| Compound | Symmetry | System | Theory | Remark | Result |
|---|---|---|---|---|---|
| LaNiCuGa5 | Imm2 | - | r²SCAN | - | ⟨V_Bader⟩(La) 22.4 Å^3; ⟨V_Bader⟩(Ni) 14.9 Å^3; ⟨V_Bader⟩(Cu) 15.1 Å^3; ⟨V_Bader⟩(Ga) 16.9 Å^3 |
| monoclinic Si2H2Cl4 | No. 14 | pressurized to 2 GPa | HSE06+BSE | - | electron–hole binding energy of the lowest direct excitonic state 1.368 eV; energy of the lowest optically active exciton 4.338 eV; n(589 nm) with excitonic effects 1.936 |
| Hf4Fe3Cu | P4/mmm | - | r²SCAN | - | magnetic moment per atom 0.07 μ_B/atom |
| triclinic Fe22Zn7O40 | No. 1 | - | r²SCAN+U | - | ΔEf -1.68 eV/atom |
| GaSeF | Pnnm | - | r²SCAN+rVV10 | - | bulk modulus K 35 GPa |
| orthorhombic In2MoTi3 | No. 65 | - | r²SCAN | - | per-atom electron population of the occupied Ti(3d) states 2.9; Ti 3d-band center vs. EF (occupied states) -1.63 eV; per-atom electron population of the occupied Mo(4d) states 5.5; Mo 4d-band center vs. EF (occupied states) -1.98 eV; per-atom electron population of the occupied In(5s) states 1.1; In 5s-band center vs. EF (occupied states) -6.45 eV |
| rhombohedral Ca4GeSi | No. 166 | temperature: 600 K | r²SCAN | - | frequency ω at which the normalized cumulative κL reaches 50% 71 cm⁻¹; frequency ω at which the normalized cumulative κL reaches 90% 164 cm⁻¹ |
| trigonal CrInTeO6 | No. 163 | - | r²SCAN+U | - | ΔEf -1.78 eV/atom |
| orthorhombic SnLa | No. 63 | - | r²SCAN | - | ⟨V_Bader⟩(La) 26.7 Å^3; ⟨V_Bader⟩(Sn) 37.8 Å^3 |
| CuAl2-type Sn2Fe | - | - | PBEsol | not the ground state | magnetic moment per atom 0.46 μ_B/atom |
| PdNiTe | Pnma | - | TM | - | electronic density of states near the Fermi level (within about 0.4 eV) 0.520 states/eV per atom |
| hexagonal Al3Ru | No. 194 | (11-20)-plane biaxial strain: -2% | PBEsol+DMFT | - | maximum dynamically screened moment of a d shell in the paramagnetic state 0.037 Bohr magnetons; instantaneous d-shell moment (maximum over sites) 1.347 Bohr magnetons; m*/m_band 1.049 |
| FeZn3 | P4/mmm | - | r²SCAN | - | magnetic moment per atom 0.66 μ_B/atom |
| BiSbO3 | Pnnm | - | r²SCAN shifted to the HSE06 gap + spin-orbit coupling | - | a-axis refractive index at 589 nm 2.30; n (E ∥ b, λ = 589 nm) 2.30; refractive index for 589 nm light polarised parallel to the c-axis 2.53 |
| Y3RhIr2ZnIn2 | Amm2 | - | r²SCAN | - | 4d-projected local density of states at the Fermi level per eV per yttrium atom 0.70; 4d-projected local density of states at the Fermi level per eV per rhodium atom 0.52; 5d-projected local density of states at the Fermi level per eV per iridium atom 0.44; 3d-projected local density of states at the Fermi level per eV per zinc atom 0.011; 5s-projected local density of states at the Fermi level per eV per indium atom 0.046; 5p-projected local density of states at the Fermi level per eV per indium atom 0.72 |
| Ge3Si2C | P3m1 | at 8 GPa | r²SCAN | - | electronic density of states near the Fermi level (within about 0.4 eV) 0.118 states/eV per atom |
| amorphous Te-S-Ge-Se (36 at.% S, 15 at.% Ge and 5 at.% Se, balance Te) | - | - | r²SCAN with HSE06's shift | a learned potential made the glass | index of refraction at 1550 nm 3.300 |
| trigonal Sn3Ta2Te10 | No. 164 | - | r²SCAN+rVV10 | - | electronic density of states near the Fermi level (within about 0.4 eV) 0.491 states/eV per atom |
| Ti2Pd2Sn | R-3m | - | r²SCAN | - | absolute local spin moment on Ti including SOC 0.82 Bohr magnetons; total ms (with SOC) 2.07 μB per formula unit |
| Ba2Ag2SeS2 | C2/m | - | r²SCAN+rVV10 and r²SCAN | - | average LO phonon energy 26 meV |
| YCuS2(100)/strontium sulfide (100) interface | - | - | r²SCAN+rVV10 with HSE06 band edges | - | valence band offset ΔEv (positive if lower in SrS) 0.0951 eV; conduction band offset ΔEc (positive if lower in SrS) -0.670 eV |
| tetragonal RuMgLa2Ba | No. 123 | - | r²SCAN | - | La quadrupolar coupling magnitude 21.4 MHz; highest ν_NQR(La) 4.57 MHz; principal EFG component Vzz at the Mg site -3.24 ×10²¹ V/m²; η of the EFG at Mg 0.00; Mg quadrupolar coupling magnitude 15.6 MHz; highest ν_NQR(Mg) 4.67 MHz |
| monoclinic AuHfSc | No. 12 | - | r²SCAN | - | ΔEf -0.49 eV/atom |
| InZr2C MAX phase | - | hole transport | r²SCAN + spin-orbit coupling | The undoped crystal's own electrons and holes change the coefficient by 10 μV/K or more up to 10²¹ per cm³ at 300 K, up to 10²¹ at 600 K and up to 10²¹ at 900 K, and the second set's often at heavier doping and lower temperature too. Those values hang on the overlap, and on giving electrons and holes the same relaxation time. r2SCAN can close a real gap. HSE06 gives these bands no gap | peak thermoelectric power factor per relaxation time at 600 K 3.2 ×10¹⁰ W/(m K² s); peak thermoelectric power factor per relaxation time at 900 K 6.6 ×10¹⁰ W/(m K² s) |